First-principles data

When TaNbB4 in Immm is calculated with r2SCAN, the N(EF) including spin-orbit coupling is 0.33 per eV per atom and the cohesive energy including spin-orbit coupling is 7.16 eV/atom.
When a N dopant on a S site in orthorhombic Ga5As3S3 in #25 (site 2h at 0.5 0.34 0.27) is calculated with r2SCAN with HSE06 band edges (remark: further charges may be stable), the unpaired-electron count n_unp at a net charge of 0 is 1 and the unpaired-electron count n_unp at a net charge of -1 is 0.00.
As measured, MoSe2 (P63/mmc) has a density of 6.98 g/cm³ (2H) and a cohesive energy of 4.55 eV per atom (heats of formation). When 2H-MoSe2 is calculated with r2SCAN+rVV10, the volumetric mass density is 6.72 g/cc, the formation energy with respect to competing phases is 6 meV per atom and the cohesive energy is 4.55 eV/atom.
We ran r2SCAN on triclinic LaBi6O20P4 in #2 and found that its Bi 6p orbital occupancy per atom is 1.3, its occupied Bi 6p band centre relative to the VBM is -6.10 eV, its P 3p orbital occupancy per atom is 1.0, its occupied P 3p band centre relative to the VBM is -7.91 eV, its O 2p orbital occupancy per atom is 4.9 and its occupied O 2p band centre relative to the VBM is -5.45 eV.
We ran r2SCAN with HSE06 band edges on a W dopant on a Ga site in rhombohedral GaInZnO4 in #160 (remark: further charges may be stable) and found that its (3+/2+) defect level above the top of the valence band is 2.15 eV and its (3+/2+) defect level below the bottom of the conduction band is 0.86 eV.
When tetragonal ordered In0.5Al0.5Bi(001) surface in #122 (terminated by 2 Bi, with InAl beneath and, on the other side, InAl-terminated, with 2 Bi beneath) is calculated with r2SCAN+rVV10, the mean surface energy γ is 0.70 J/m2 and the average of the principal surface stresses (mean of both faces, tension positive) is 0.5 N/m.
We ran r2SCAN on trigonal SnNbZrC in #164 and found that its volume-normalized absorption cross section of a small nanosphere in water (400–700 nm) is 14 μm²/μm³ and its volume-normalized absorption cross section of a small nanosphere in water (700–1350 nm) is 6.0 μm²/μm³.
When Ag2TcFCl5 in I4mm is calculated with PBEsol, the E_f is -0.66 eV/atom.
We ran r2SCAN on tetragonal Pu4UO10 in #87 and found that its energy above hull (E_hull) is 5 meV per atom, its cohesive energy is 6.74 eV/atom, its volumetric mass density is 11.55 g/cc and its formation enthalpy with spin-orbit coupling is -3.648 eV/atom.
When hexagonal Hf4SbC2As in #187 is calculated with MACE-MPA-0 (machine-learned potential), the frequency of the lowest Γ-point optical mode (negative values denote imaginary frequencies) is 58.86 1/cm.
We ran r2SCAN on Cu2MgGeSe4 in I-42m (remark: without LO-TO splitting) and found that its highest Γ-point phonon frequency is 290 1/cm.
When rhombohedral Ir3S8 in #148 is calculated with r2SCAN, the rms vibrational amplitude of iridium in the c direction at 298 K is 0.056 Å, the square root of the mean-square displacement (MSD) of Ir along an axis normal to c at 298 K is 0.051 Å, the rms vibrational amplitude of sulfur in the c direction at 298 K is 0.069 Å and the square root of the mean-square displacement (MSD) of S along an axis normal to c at 298 K is 0.063 Å.